Calculated properties

[DFT (PBEsol)] monoclinic Mg2OS in Cm: cell volume V = 256.1 Å³, number of formula units Z = 4
[r2SCAN meta-GGA] BaRu2S2 in I4/mmm: cell volume V = 192.9 Å³, number of atoms in the cell = 10
[DFT (PBEsol)] hexagonal Zn5Ag in P-62m: cell volume V = 85.60 Å³, number of formula units Z = 1
[r2SCAN+U] Cs2FeAuF6 in I4/mmm: cell volume V (Z = 2) = 376.4 Å³, volume per atom = 18.82 Å³
[CHGNet 0.3.0 (machine-learned potential)] tetragonal SnScMg2 in P4/mmm: cell volume V = 89.03 Å³, number of formula units Z = 1, volume per atom = 22.26 Å³
[EAM (force field)] rhombohedral Ta3Zr2 in R-3m: cell volume V (hexagonal axes) = 297.3 Å³, number of formula units Z = 3, volume per atom = 19.82 Å³
[MACE-MPA-0 (machine-learned potential)] tetragonal Cu2NiMn in I-4m2: cell volume V (8 atoms) = 97.71 Å³
[BEEF-vdW] rhombohedral AlV3Zr2 in R-3m: cell volume V (hexagonal axes, 18 atoms) = 306.3 Å³
[r2SCAN+rVV10] triclinic C12H12Cl3FN4O3S in P1: cell volume V (Z = 2) = 798.5 Å³, volume per atom = 11.09 Å³
[HSEsol+SOC] PtCuAl2 in Cmme: cell volume V = 216.4 Å³, number of formula units Z = 4, volume per atom = 13.53 Å³
[PET-OMat-S (machine-learned potential)] tetragonal Al2RhRu in P4/mmm: cell volume V = 54.08 Å³, number of atoms in the cell = 4, volume per atom = 13.52 Å³
[r2SCAN meta-GGA] Cs2SnO3 in C2/m: cell volume V = 587.5 Å³, number of formula units Z = 4, volume per atom = 24.48 Å³